DFT results

Compound  Symmetry  Theory  Remark  Result
2H-tungsten diselenide  #194  optB88-vdW  -  volume of the conventional unit cell 127.9 Å³; number of formula units Z 2
manganese(II) oxide (MnO)  #131  hybrid DFT (HSE06)  not the ground state; doubtful  volume of the conventional unit cell 53.89 Å³; number of atoms in the cell 4
lithium dichromate (Li2Cr2O7)  #162  DFT (r2SCAN)  -  volume of the conventional unit cell 149.5 Å³; number of atoms in the cell 11
GaMg6Sb  #187  PET-OMAD-S (machine-learned potential)  -  volume of the conventional unit cell 171.2 Å³; number of formula units Z 1
Mo2WTaN4  #156  PET-OMat-S (machine-learned potential)  -  volume of the conventional unit cell (16 atoms) 164.8 Å³
BaMgH4  Cmcm  DFT (r2SCAN)  -  volume of the conventional unit cell 324.0 Å³; number of formula units Z 4
ordered Zn0.5Hg0.5S0.5Te0.5  #156  DFT-PBE  -  volume of the conventional unit cell (4 atoms) 112.8 Å³
zirconium cobalt hydride (ZrCoH3)  #63  DFT-PBE  -  volume of the conventional unit cell (20 atoms) 158.5 Å³
Sc2InIrO8  Cmmm  DFT (r2SCAN)  -  volume of the conventional unit cell 289.4 Å³; number of atoms in the cell 24
MnCrTa  #74  DFT (r2SCAN)  -  volume of the conventional unit cell 163.6 Å³; number of formula units Z 4
Hg5S2Te3  R3m  DFT-PBEsol  -  volume of the conventional unit cell (hexagonal axes) 921.6 Å³; number of formula units Z 3; volume per atom 30.72 Å³
Cs3HSe  #59  r2SCAN+rVV10  -  volume of the conventional unit cell (10 atoms) 370.2 Å³; volume per atom 37.02 Å³
sodium trititanate (Na2Ti3O7)  #11  r2SCANh  -  volume of the conventional unit cell (24 atoms) 287.3 Å³
ordered CdIn0.5Ga1.5S4  #5  DFT (r2SCAN)  -  volume of the conventional unit cell 667.6 Å³; number of atoms in the cell 28; volume per atom 23.84 Å³
NiAs-type VS  P63/mmc  DFT (LDA)  -  volume of the conventional unit cell (Z = 2) 50.31 Å³
ordered Mg0.75Cd0.25O  #123  SevenNet-l3i5 (machine-learned potential)  -  volume of the conventional unit cell (8 atoms) 87.11 Å³; volume per atom 10.89 Å³
EuSrSi  #62  DFT (r2SCAN)  -  volume of the conventional unit cell (12 atoms) 377.9 Å³
ZnCd3Te4  P-43m  bond-order (force field)  -  volume of the conventional unit cell 258.1 Å³; number of formula units Z 1; volume per atom 32.26 Å³
Sn2SiGeO8  #71  DFT (r2SCAN)  -  volume of the conventional unit cell 247.1 Å³; number of formula units Z 2
CeCu3GaAl  P2/m  DFT (LDA)  -  volume of the conventional unit cell (Z = 1) 91.68 Å³; volume per atom 15.28 Å³
zinc-blende cadmium selenide  #216  DFT-PBE  -  volume of the conventional unit cell (8 atoms) 238.5 Å³; volume per atom 29.81 Å³
CuScHf  #123  BEEF-vdW  -  volume of the conventional unit cell 115.4 Å³; number of formula units Z 2
Ge3ZrHf2O9  #123  MACE-MPA-0 (machine-learned potential)  -  volume of the conventional unit cell (15 atoms) 211.2 Å³
Mg5MnSb4  P3m1  r2SCAN+rVV10  -  volume of the conventional unit cell (10 atoms) 254.2 Å³; volume per atom 25.42 Å³
CoZr3Ge2  #62  DFT (r2SCAN)  -  volume of the conventional unit cell (Z = 4) 439.8 Å³
AlO4N  #216  DFT (r2SCAN)  -  volume of the conventional unit cell (96 atoms) 1320 Å³
LiBiTe2  I41/amd  rev-vdW-DF2  -  volume of the conventional unit cell (16 atoms) 476.0 Å³
C10H4Cl2N4Te4  #14  rVV10  -  volume of the conventional unit cell 756.6 Å³; number of formula units Z 2; volume per atom 15.76 Å³
IrBa2O4  #14  DFT (r2SCAN)  -  volume of the conventional unit cell (Z = 4) 511.6 Å³; volume per atom 18.27 Å³
KI  Pm-3m  DFT-PBE  -  volume of the conventional unit cell (2 atoms) 81.03 Å³; volume per atom 40.52 Å³
PdBaO3  #186  DFT-PBEsol  -  volume of the conventional unit cell 147.8 Å³; number of formula units Z 2; volume per atom 14.78 Å³
Al3Ga8ZnAs12  #111  DFT (r2SCAN)  -  volume of the conventional unit cell (24 atoms) 545.8 Å³